Computed values

Compound	Symmetry	Functional	Remark	K/G	Compressional wave velocity [km s⁻¹]	Transverse sound velocity [km s⁻¹]	Average elastic wave velocity vm [km s⁻¹]	Characteristic Debye temperature Θ [K]	Theoretical minimum κL [W/m-K]	observed
LaScPd2Zn2	P-3m1, no. 164	r²SCAN	metallic, and in good metals electrons carry most of the heat	4.57	3.90	1.60	1.82	200	0.54	-
CaLa2Ru6P6	Immm, no. 71	r²SCAN	metallic, and in good metals electrons carry most of the heat	1.63	5.29	3.07	3.41	391	0.95	-
V2O3	Iba2, no. 45	r²SCAN+U	-	2.46	8.29	4.26	4.77	650	2.0	V2O3 (α-Al2O3 type (trigonal), R-3c): longitudinal speed of sound = 7.517 km/s (single crystal, 273 K, Hill average, ultrasonic pulse), transverse speed of sound = 4.058 km/s (single crystal, 273 K, Hill average, ultrasonic pulse), Debye temperature = 621.3 K (single crystal, 273 K, from elastic constants, from Hill average moduli, ultrasonic pulse)
Pt2Si3	Pnma, no. 62	r²SCAN	metallic, and in good metals electrons carry most of the heat	2.02	5.28	2.88	3.21	380	0.97	-